Formula, Symmetry, System, Method, Remark, Result
MgMn₂O₄, #141, at 600 K, r2SCAN+U, -, κL 9.6 W/(m K); isotopically pure lattice thermal conductivity 9.6 W/(m K); polycrystalline lattice thermal conductivity (100 nm grain size) 6.5 W/(m K); phonon thermal diffusivity 2.8 mm²/s; CV 3.49 MJ/(m³ K); heat-capacity-weighted anharmonic linewidth (% of frequency) 2.4
Na₅BiTe₄, #71, -, r2SCAN shifted to the HSE06 gap + spin-orbit coupling, -, n(0) 2.81; ion-clamped dielectric constant 7.91; RI at 589 nm 3.30; Δn(λ → ∞) 0.199; birefringence at 589 nm 0.275; direct absorption onset at α = 1 μm⁻¹ 1.46 eV
TaPt₈, #139, -, WC, -, DOS near EF (about ±0.2 eV) 0.875 states/eV per atom
LaAu (001), #63, LaAu termination above LaAu, r2SCAN, -, "surface relaxation Δz of the outer La atoms (relative to the slab center, outward positive) -0.07 Å; surface relaxation Δz of the outer Au atoms (relative to the slab center, outward positive) -0.14 Å"
InGaZnO4, P2/m, "interstitial F next to interstitial F, an ordered alloy", r2SCAN, F_i can rearrange into a lower defect, complex binding energy (positive means attraction) for Fᵢ⁰ + Fᵢ⁰ → (Fᵢ-Fᵢ)⁰ 1.92 eV; complex binding energy (positive means attraction) for Fᵢ¹⁻ + Fᵢ¹⁻ → (Fᵢ-Fᵢ)²⁻ 0.47 eV
SnWO₅, #38, on the lattice of IrWO5, r2SCAN, -, avg. NN distance rNN 1.866 Å; mean bond length between the Sn site and its 6 nearest neighbours 2.004 Å
SrBe₃O₄, #190, "O-site F (F_O), site 2d at 2/3 1/3 0.25, in the growth that favours it most", r2SCAN with HSE06 band edges, -, E_form (EF at midgap) -0.53 eV
β-AgVO₃, #8, "O-site Cl (Cl_O), site 2a at 0.43 0 0.85", r2SCAN with HSE06 band edges, further charges may be stable, no-phonon line energy for hole trapping by the defect in charge state 0 1.43 eV; structural relaxation energy after a defect of charge 0 captures a hole 0.47 eV; mean phonon energy ħω for hole capture at q = 0 74 meV; lower-bound Huang-Rhys factor for capture of a hole by the defect with charge 0 6.4; peak photon energy emitted if hole capture by the 0 charge state is radiative 0.95 eV